Boltzmann equation in r²SCAN+rVV10, with Br's mass set to 35.5 predicts that Br2OTh [R3m] (temperature: 300, mass of: Br, mass: 35.5) has a κl,avg (300 K, BTE, r2SCAN, mass of one element modified) of 7.63 W/(m K), a r2SCAN Boltzmann-transport lattice thermal conductivity κl along the best-conducting direction at 300 K after mass substitution on one element of 10.52 W/(m K), a r2SCAN BTE phonon thermal conductivity κph in the direction of poorest heat conduction at 300 K, with one element assigned a different mass of 1.85 W/(m K), a κL,max/κL,min at 300 K (r²SCAN, BTE, mass of one element modified) of 5.69, a mean phonon thermal conductivity of the isotopically pure crystal at 300 K from the Boltzmann transport equation in r2SCAN, with the mass of one element altered of 7.64 W/(m K) and a mean fractional linewidth ⟨Γ/ω⟩ at T = 300 K from the phonon BTE (r2SCAN, one element assigned a different mass) of 2.80 %.

HSE06 predicts that the point defect W_Zr in m-zirconium(IV) oxide has an E(2+/+) - E_VBM of 2.92 eV, an E_CBM - E(2+/+) of 2.29 eV, an E(+/0) - E_VBM of 3.50 eV, an E_CBM - E(+/0) of 1.71 eV, an E(0/−) - E_VBM of 4.79 eV and an E_CBM - E(0/−) of 0.42 eV.

r²SCAN predicts that Eu6O12Os [R-3] has a m(Eu) of 5.97 Bohr magnetons and a m(Os) of 0.90 Bohr magnetons.

r²SCAN gives AuGaLaMg2 [I4mm] a Bader volume averaged over La sites of 24.8 Å^3, a Bader volume averaged over Mg sites of 7.6 Å^3, a Bader volume averaged over Au sites of 40.1 Å^3 and a Bader volume averaged over Ga sites of 35.1 Å^3.

r²SCAN+rVV10 gives monoclinic CuAl(11-2) with an orthorhombic ZrSi(111) overlayer an ideal work of separation of 2.60 J/m2, a d_min (film–substrate) of 2.32 Å and a CPD of -0.25 eV.

r²SCAN predicts that B2H10In2N2O18P4 [P-1] has a valence-band separation Ev1 − Ev2 of 0.00 eV.

r²SCAN with HSE06 band edges gives Ce on La's site in fergusonite LaNbO4 [C2/c] a PL FWHM (300 K, hole capture, initial charge 0) of 0.56 eV.

r²SCAN gives Ir2LaPtY2Zn3 [Amm2] an imaginary part of the interband dielectric function at 3 eV of 15 and an imaginary part of the interband dielectric function at 5 eV of 7.0.

r²SCAN gives Ag5As [Amm2] a CIELAB lightness of 88, an a* value of -1, a b* (CIELAB color) of 6 and a CIELAB chroma of 6.

r²SCAN predicts that Pd3PtY4 [Pm] has a DOS at the Fermi level (SOC included) of 0.62 per eV per atom.

r²SCAN gives Au3Bi2Ga [Imm2] an elastic constant C11 of 92.1 GPa, an elastic constant C12 of 80.3 GPa, an elastic constant C13 of 76.2 GPa, an elastic constant C22 of 112 GPa, an elastic constant C23 of 64.4 GPa and an elastic constant C33 of 95.1 GPa.

r²SCAN+U+rVV10 gives Bi2CuFeO6 [R3] a total magnetic moment per atom of 0.30 Bohr magnetons per atom.

r²SCAN+rVV10 predicts that a-Al25.9Si6.6La6.2O61.3 (remark: a learned potential made the glass) has a ρ of 3.68 g cm⁻³.

r²SCAN gives Al2Ca3Ni7 [R-3m] a ⟨q_Bader⟩(Ca) of 1.29 e, a ⟨q_Bader⟩(Ni) of -1.00 e and a ⟨q_Bader⟩(Al) of 1.58 e.

rev-vdW-DF2 gives AlSSbSi [P3m1] a lowest zone-center optical phonon frequency (negative if imaginary) of 71.00 cm⁻¹.

r²SCAN gives La3Ir3Si [C2/m] a ΔEf of -0.86 eV/atom.